ZrO$_{2}$ glass, gold at an interstitial site, site-averaged / DFT-HSE06 (remark: this method missed its lab check; a learned potential made the glass) / vertical defect level above E$_{v}$, charge state +1 to +2 0.08 eV / energy separation from the vertical +1 → +2 level up to the conduction band edge 5.17 eV / vertical defect level above E$_{v}$, charge state 0 to +1 2.29 eV / energy separation from the vertical 0 → +1 level up to the conduction band edge 2.92 eV / vertical defect level above E$_{v}$, charge state 0 to -1 4.22 eV / energy separation from the vertical 0 → -1 level up to the conduction band edge 0.98 eV
La$_{2}$Si$_{2}$O$_{7}$ glass, substitutional nickel impurity at the silicon site, site-averaged / DFT-HSE06 (remark: this method missed its lab check; a learned potential made the glass) / vertical defect level above E$_{v}$, charge state -1 to 0 -0.01 eV / energy separation from the vertical -1 → 0 level up to the conduction band edge 5.89 eV / vertical defect level above E$_{v}$, charge state -1 to -2 3.85 eV / energy separation from the vertical -1 → -2 level up to the conduction band edge 1.98 eV